{"compound": "glassy Zr53Hf34P13", "method": "r²SCAN", "remark": "a learned potential made the glass; some cells are partly ordered", "Kubo-Greenwood resistivity at 300 K [μΩ cm]": 177}